Computed values

Within GGA-PBEsol, MoInO4 (space group Cmmm) is found to have a bulk modulus of 198 GPa. Ba2Se7O16 (space group P1) was studied in r²SCAN, where its formation energy equals -1.23 eV per atom. Within HLE16, Rb2NbSeCl5 (space group I4mm) (remark: doubtful) is found to have a hole mass (harmonic mean over directions) of 2.107 m_e. Within r²SCAN, Ti2CrIn (space group P4/mmm) (remark: metallic, and in good metals electrons carry most of the heat) is found to have a bulk over shear modulus of 1.83, a longitudinal sound speed of 5.65 km/s, a transverse sound speed of 3.17 km/s, a mean sound speed of 3.53 km/s, a Debye temperature of 413 K and a minimum lattice thermal conductivity of 1.0 W/(m K). Within r²SCAN+rVV10 shifted to the HSE06 gap, Na3CeNp2Te6 (space group C2/m) is found to have a calculated onset above band gap of 0.53 eV, an onset of direct absorption at 10 per μm of 2.19 eV, a direct absorption at 589 nm of 3.6 per μm and an efficiency of an ideal solar cell 0.5 μm thick by direct absorption of 16.6 %. CaNi4In6 (space group P-6m2) (spin-orbit: if heavy) was studied in r²SCAN, where its logarithmic mean energy of the phonons that couple in r2SCAN, with any correction for spin-orbit coupling equals 13.1 meV and its product of λ and the phonons' mean square energy in r2SCAN, with any correction for spin-orbit coupling equals 50 meV². Within r²SCAN, Cu3Ga7 (space group Im-3m) is found to have a states at the Fermi level of 0.27 per eV per atom. Within HSE06 + SOC, electrons in LaPdSbO6 (space group P-31c) is found to have a highest power factor over relaxation time (600 K) of 28 ×10¹⁰ W/(m K² s) and a highest power factor over relaxation time (900 K) of 29 ×10¹⁰ W/(m K² s). O on N's site next to a vacancy of N in Si2N2O (space group Cmc21) was studied in PBE0 (remark: O_N–v_N(-4) may not be converged; at or just beyond a band edge in HSE06), where its transition level above valence band (-2/-4) equals 7.17 eV and its transition level below conduction band (-2/-4) equals 0.19 eV. Sr3LaRuZnO8 (space group Amm2) (+1.6% equibiaxial strain in (100), other strain components zero) was studied in HSE06, where its magnetic moment equals 0.21 μB per atom. A neutral O vacancy (next to 2 Fe and 1 Hf) in PbFe2HfO6 (space group Amm2) (30-atom cell) was studied in HISS (remark: not the ground state), where its calculated widest gap near the Fermi level equals 2.885 eV, its calculated gap between filled and empty levels equals 2.885 eV, its net spin moment of the cell equals 28 μB and its largest spin moment on one atom equals 4.034 μB. Within HSE06, MgBi (space group P212121) is found to have a calculated band gap of 0.32 eV. Within r²SCAN with HSE06 band edges, interstitial S in Cd4BeS5 (space group I-4) (in the growth that favours it most) is found to have a formation energy with Fermi level in mid gap of 1.88 eV. Within r²SCAN+rVV10, the P-3m1 CaZn2As2(0001)/P63/mmc BN(0001) interface is found to have a work of separation of 0.370 J/m², a shortest distance across of 3.18 Å and an interface dipole of 0.642 eV. Within r²SCAN, BaPd2As2 (space group I4/mmm) is found to have a shear modulus of 36 GPa and a Young's modulus of 94 GPa. Ta3Ni (space group Pm-3n) (constrained to the Ta3Pd lattice) was studied in EAM (force field), where its lowest optical phonon at the zone centre (negative if imaginary) equals 57.50 cm⁻¹. Within r²SCAN+D3(BJ), La2SeO5 (space group Aem2) is found to have a lowest optical phonon at the zone centre (negative if imaginary) of -40.33 cm⁻¹. Cs3BiPa2O9 (space group P-3m1) was studied in HSE06, where its calculated least direct gap equals 2.73 eV, its calculated band gap with spin-orbit coupling equals 2.23 eV and its calculated least direct gap with spin-orbit coupling equals 2.58 eV. Within vdW-DF3-opt2, BaSr2ZnSi2O8 (space group P-3m1) is found to have a shear modulus (Hill average) of 53.21 GPa, a Young's modulus (Hill average) of 137.4 GPa, an elastic constant C11 of 177.4 GPa, an elastic constant C12 of 79.76 GPa and an elastic constant C13 of 55.05 GPa. Within HSE06, a (0001) slab of Mg4PdAu2 (space group R-3m) (21.9 Å thin film) is found to have a work function of 3.45 eV. LaPt4Zn2 (space group I4/mmm) was studied in r²SCAN, where its density of states within about 0.2 eV of the Fermi level equals 0.450 states/eV per atom. Within r²SCAN, a neutral V_S center in Mg3ZnS4 (space group P-43m) (μ_S at the S-rich limit) is found to have a formation energy of 4.52 eV. Within r²SCAN+rVV10, CsRb3O2 (space group Pn-3m) is found to have a distance to the next valence band of 0.00 eV. Within r²SCAN+rVV10, the P42/mnm IrO2(100)/Pnma CaSnO3(100) interface is found to have a shortest distance across of 1.92 Å and an interface dipole of 1.62 eV. Within r²SCAN, VRuIrGa (space group F-43m) is found to have a wavelength (dip in reflectance) of 460 nm and a reflectance (dip in reflectance) of 53 %. Within r²SCAN, half-Heusler titanium nickel stannide (space group F-43m) (at T = 600 K) is found to have a frequency below which heat is carried in 100 nm grains (50%) of 84 cm-1 and a frequency below which heat is carried in 100 nm grains (90%) of 143 cm-1. Within r²SCAN, Ho2SiO4S (space group Pbcm) (remark: 4f levels left out) is found to have an energy above hull of 0.0 meV/atom and a density of 6.89 g/cm³. In experiments on Ho2SiO4S (orthorhombic), the density is 6.77 g/cm³ (single crystal, from X-ray lattice parameters). Positive charge carriers (holes) in gallium antimonate (GaSbO4) (space group Cmmm) was studied in r²SCAN + SOC, where its Seebeck coefficient at 900 K (doping 1e+18 per cm³) equals 699 μV/K, its Seebeck coefficient at 900 K (doping 1e+19 per cm³) equals 501 μV/K, its Seebeck coefficient at 900 K (doping 1e+20 per cm³) equals 306 μV/K and its Seebeck coefficient at 900 K (doping 1e+21 per cm³) equals 139 μV/K. Within r²SCAN, Cs2Pb(SO4)2 (space group R-3m) is found to have a mean Bader charge (Cs) of 0.90 e, a mean Bader charge (Pb) of 1.59 e, a mean Bader charge (S) of 4.04 e and a mean Bader charge (O) of -1.43 e. NaBeCrS3 (space group Cmcm) was studied in r²SCAN, where its distance to the next valence band of its spin equals 0.00 eV. Within r²SCAN with HSE06 band edges, a Be_i center in β-beryllium monoxide (remark: further charges may be stable) is found to have an emission width at 300 K (hole capture at charge +1) of 1.14 eV. Within HSE06, YZnSn2 (space group P4/nmm) is found to have a density of states within about 0.2 eV of the Fermi level of 0.358 states/eV per atom.